Calculated properties

According to r²SCAN+rVV10, CoSe$_{4}$V (Cm) has an average Bader volume of Co of 10.1 Å^3, an average Bader volume of V of 9.2 Å^3 and an average Bader volume of Se of 24.1 Å^3.

At the DFT (r2SCAN) level, AlGaRh$_{4}$Sc$_{2}$ (P4/mmm) shows an average Bader volume of Sc of 9.2 Å^3, an average Bader volume of Rh of 19.9 Å^3, an average Bader volume of Ga of 12.9 Å^3 and an average Bader volume of Al of 7.2 Å^3.

At the DFT (r2SCAN) level, Hf5Ge4 (Pnma) shows an average Bader volume of Hf of 15.3 Å^3 and an average Bader volume of Ge of 22.7 Å^3.

At the DFT (r2SCAN) level, Ce$_{5}$CmN$_{6}$ (C2/m) shows an average Bader volume of Ce of 18.0 Å^3, a ⟨V$_{Bader}$⟩(Cm) of 18.3 Å^3 and an average Bader volume of N of 14.5 Å^3.